r2SCAN gives Rb4La3PuO8 (R-3m) an electron density of states mass of 1.0 m_e, an effective density of conduction states at 300 K of 2.5e+19 per cm³, a distance to the next conduction band of its spin of 0.00 eV, a distance to the conduction bottom of the other spin of 0.06 eV, a hole density of states mass of 9.1 m_e and an effective density of valence states at 300 K of 6.9e+20 per cm³. r2SCAN with HSE06 band edges predicts that a chromium atom occupying a tantalum lattice site (CrTa) in strontium gallium tantalate (No. 87) has a unpaired electrons (charge +1) of 0.00, a unpaired electrons (charge 0) of 1, a unpaired electrons (charge -1) of 2 and a unpaired electrons (charge -2) of 3. r2SCAN predicts that TiNiPdAu (No. 119) has an interband ε2 (3 eV) of 24 and an interband ε2 (5 eV) of 7.5. HSE06 gives a manganese interstitial defect (Mnᵢ) in β-silicon nitride a transition level above valence band (+2/+1) of 2.84 eV, a transition level below conduction band (+2/+1) of 2.93 eV, a transition level above valence band (+1/0) of 4.63 eV and a transition level below conduction band (+1/0) of 1.14 eV. r2SCAN with HSE06 band edges gives Mg on Y's site in xenotime YPO4 (I41/amd) (remark: further charges may be stable) a transition level above valence band (0/-1) of 1.36 eV and a transition level below conduction band (0/-1) of 6.46 eV. r2SCAN predicts that cesium hexafluorostannate (No. 164) has an electrons per atom (filled shells, Cs 5p) of 5.9, a band centre from the valence band top (filled shells, Cs 5p) of -3.76 eV, an electrons per atom (filled shells, Sn 5s) of 0.5, a band centre from the valence band top (filled shells, Sn 5s) of -4.79 eV, an electrons per atom (filled shells, Sn 5p) of 0.7 and a band centre from the valence band top (filled shells, Sn 5p) of -2.41 eV. r2SCAN predicts that Zn2GeSiAs4 (I-4) has a density of 5.01 g/cm³, an energy above competing phases of 0 meV/atom and a cohesive energy of 3.13 eV/atom. PET-MAD-S 1.6 (machine-learned potential) gives V3Cr3Sb2 (R32) (at 10 GPa) a volume of 13.3 Å³/atom. r2SCAN predicts that YHfCu₂Sn₂ (No. 164) has a bulk modulus of 94 GPa. r2SCAN gives Ti₈Mo₂Rh (No. 12) a permittivity at 633 nm (ε1) of -1.8 and a permittivity at 633 nm (ε2) of 25. r2SCAN with HSE06 band edges gives Bi₃Cu deposited on a-ZrO₂ (remark: a learned potential made the glass; doubtful) a hole barrier of 3.54 eV. r2SCAN+rVV10 gives ScTeSe (No. 63) a states at the Fermi level of 0.20 per eV per atom. r2SCAN+rVV10 gives Na₂NpTe₃ (No. 12) an electron density of states mass of 14 m_e, an effective density of conduction states at 300 K of 1.3e+21 per cm³, a distance to the next conduction band of its spin of 0.02 eV, a hole mass of 4.8 m_e, a hole density of states mass of 6.6 m_e and an effective density of valence states at 300 K of 4.3e+20 per cm³. r2SCAN with HSE06 band edges predicts that a nitrogen atom occupying a sulfur lattice site (NS) in SrGaAlS₄ (No. 125) (remark: further charges may be stable) has an emission width at 300 K (electron capture at charge 0) of 0.58 eV. HSEsol gives a tellurium atom occupying a phosphorus lattice site (TeP) in rock-salt indium(III) phosphide (No. 225) (1 in 27) (remark: doubtful) a density of states within about 0.4 eV of the Fermi level of 0.334 states/eV per atom. r2SCAN+U predicts that lithium manganese borate (No. 174) (at 600 K) has a frequency below which heat is carried in 100 nm grains (50%) of 86 cm-1 and a frequency below which heat is carried in 100 nm grains (90%) of 257 cm-1. PET-OMAD-S (machine-learned potential) predicts that aluminium vanadate (No. 216) has a lowest optical phonon at the zone centre (negative if imaginary) of 38.59 cm⁻¹. r2SCAN predicts that Y₆WO₁₂ (No. 148) (+3% biaxial strain in the (11-20) plane) has a lowest optical phonon at the zone centre (negative if imaginary) of 98.87 cm⁻¹, a mean electronic relative permittivity of 4.173 and a long-wavelength refractive index (mean over directions) of 2.043. OFR2 gives a tin atom occupying a silicon lattice site (SnSi) in Sr₃Al₂Si₂ (No. 71) (5.56% Sn) a density of states within about 0.4 eV of the Fermi level of 0.322 states/eV per atom. r2SCAN+rVV10 predicts that Au(111) on a rutile-structured TiO₂(101) substrate has a spacing of 2.36 Å. r2SCAN+rVV10 shifted to the HSE06 gap gives MgWO3(TeO3) (R3) a refractive index at long wavelengths of 2.03, an electronic permittivity of 4.13, a refractive index at 589 nm of 2.09, a birefringence at long wavelengths of 0.203, a birefringence at 589 nm of 0.224 and a Abbe number of 25. r2SCAN+rVV10 predicts that BaPbCdBr6 (P-31c) has a calculated band gap of 3.92 eV. r2SCAN + SOC predicts that CB electrons in Ca₂Hf₇O₁₆ (No. 148) has a Seebeck coefficient at 900 K (doping 1e+18 per cm³) of -791 μV/K, a Seebeck coefficient at 900 K (doping 1e+19 per cm³) of -592 μV/K, a Seebeck coefficient at 900 K (doping 1e+20 per cm³) of -394 μV/K and a Seebeck coefficient at 900 K (doping 1e+21 per cm³) of -194 μV/K. r2SCAN predicts that the (221) facet of V₂IrB₂ (No. 58) has a surface energy of 2.83 J/m2.